Simulation summary

crystal	symmetry	theory	Pu magnetic moment [Bohr magnetons]
PuBa₂TlF₈	I-4m2, No. 119	r2SCAN+U	4.49